formula & symmetry & theory & result \\
\hline
NiRuY$_4$ & I422 & BLYP & unit cell volume 301.4 Å³; number of formula units Z 2 \\
CsSeTl & C2/m & rMS-RPBEl & unit cell volume (Z = 4) 550.4 Å³ \\
B$_2$La$_2$N$_2$NiPt & P-4m2 & HISS+SOC & unit cell volume 108.2 Å³; number of formula units Z 1 \\
La$_8$MoO$_{32}$V$_7$ & P1 & HSE06 & unit cell volume 672.0 Å³; number of formula units Z 1 \\
Be$_2$Cd$_3$SSe$_4$ & R3m & HISS & unit cell volume (hexagonal axes, 30 atoms) 690.9 Å³ \\
Mg$_4$OTe$_3$ & P-43m & PBE & unit cell volume 333.8 Å³; number of formula units Z 1; volume per atom 41.72 Å³ \\
Cu$_3$Ga$_3$Hf$_2$Ti & Amm2 & r2SCAN+SOC & unit cell volume 275.7 Å³; number of formula units Z 2; volume per atom 15.32 Å³ \\
BBaF$_2$GaO$_3$ & P6$_3$/m & r2SCAN+rVV10 & unit cell volume 194.9 Å³; number of formula units Z 2 \\
LiAlSi2N4 & Cmc21 & PBE & unit cell volume (Z = 4) 313.3 Å³; volume per atom 9.790 Å³ \\
F$_3$MgTl & Pm-3m & AFQMC & unit cell volume (Z = 1) 68.50 Å³ \\
Cu$_3$Ir & I4/mmm & PET-OMat-S (machine-learned potential) & unit cell volume 101.1 Å³; number of atoms in the cell 8 \\
BaHf$_7$IrO$_{16}$ & P1 & r2SCAN0 & unit cell volume (25 atoms) 317.0 Å³; volume per atom 12.68 Å³ \\
CLaNaO$_4$ & Pnma & r2SCAN+rVV10 & unit cell volume 318.4 Å³; number of formula units Z 4 \\
CoCu$_2$Pt$_9$ & P4/mmm & r²SCAN & unit cell volume (Z = 1) 173.4 Å³ \\
Fe2Co2Al7 & C2/m & r²SCAN & unit cell volume (22 atoms) 291.1 Å³ \\
CuDyPbSe$_3$ & Pnma & r²SCAN & unit cell volume (24 atoms) 582.2 Å³ \\